Computed values

Q: What does DFT-HSE06 give for Ti₄InC₂P (P6̄m2)?
A: The volume of the conventional unit cell (8 atoms) is 109.0 Å³.